| Compound | Symmetry | System | Method | Remark | Result |
|---|---|---|---|---|---|
| Sc2RuCd | Pm-3m | - | r²SCAN+rVV10 | - | ΔE_f -0.50 eV atom⁻¹ |
| CuScS2 | P3m1 | - | DFT (r2SCAN) | signs depend on the cell's orientation | electronic contribution to the electro-optic coefficient r33 -4.57 pm/V; electronic contribution to the electro-optic coefficient r51 1.07 pm/V; electronic contribution to the electro-optic coefficient r22 -0.77 pm/V; electronic contribution to the electro-optic coefficient r13 1.07 pm/V |
| amorphous WO3 | - | S on O's site, mean over sites | hybrid DFT (HSE06) | this method missed its lab check; a learned potential made the glass | +1 → +2 charge transition level above the valence band top, atoms fixed in the relaxed structure of charge state +1 0.36 eV; E_c − E_vert(+1→+2) 3.41 eV; +1 → 0 charge transition level above the valence band top, atoms fixed in the relaxed structure of charge state +1 3.02 eV; E_c − E_vert(+1→0) 0.79 eV; 0 → +1 charge transition level above the valence band top, atoms fixed in the relaxed structure of charge state 0 0.33 eV; E_c − E_vert(0→+1) 3.44 eV |
| Rb2SeI4 | I4/mmm | - | DFT (PBEsol) | - | CBM effective mass 0.46 m_0 |
| La2NiSb | Pnma | (100)-oriented surface, Sb-terminated, with La and Ni beneath | r²SCAN+rVV10 | - | electron work function 3.52 eV |
| zinc-blende BeTe(110)/tetragonal ZnSnP2(110) stack, coincidence cell 3 | - | - | r²SCAN+rVV10 | - | W_sep 0.59 J/m2; shortest cross-interface distance d_min 2.14 Å; dipole at the interface -0.23 eV |
| glassy aluminum lead germanium zirconium oxide (Pb/(Al+Pb+Ge+Zr) = 0.23, Ge/(Al+Pb+Ge+Zr) = 0.16, Zr/(Al+Pb+Ge+Zr) = 0.15) | - | - | r²SCAN+rVV10 | a learned potential made the glass | specific mass 5.09 g/cm³ |
| Pd8Ge2P | C2/m | - | DFT (r2SCAN) | - | shear modulus 35.3 GPa; tensile modulus 98.9 GPa; negative ratio of transverse to axial strain 0.40; volumetric mass density 10.4 g/cm³; K 164 GPa; universal elastic anisotropy index 1.7 |